First-principles data

Calculations on Cr6Re7 (R-3m) with r²SCAN yield a unit cell volume (hexagonal axes, 39 atoms) of 512.5 Å³.
Calculations on YTa2Ge2 (I4/mmm) with DFT-LDA yield a unit cell volume of 186.8 Å³ and a number of formula units Z of 2.
Calculations on Hf2NbRh6Zn3 (Immm) with HSE yield a volume of the conventional unit cell of 358.0 Å³, a number of formula units Z of 2 and a volume per atom of 14.92 Å³.
With r²SCAN, we obtain for AuCu (Pm-3m) a unit cell volume of 29.00 Å³ and a number of formula units Z of 1.
With HSEsol, we obtain for Ca4ZnO5 (R-3m) a unit cell volume (hexagonal axes, 30 atoms) of 375.0 Å³.
Calculations on C12H16Cl2AgN4O2 (P-1) with r²SCAN+D3(BJ) yield a volume of the conventional unit cell (37 atoms) of 369.5 Å³.
Calculations on In24V7SbO56 (Fmm2) with r²SCAN yield a conventional cell volume of 4238 Å³ and a number of atoms in the cell of 352.
With r²SCAN, we obtain for LiLuO2 (C2/c) a unit cell volume (32 atoms) of 377.6 Å³.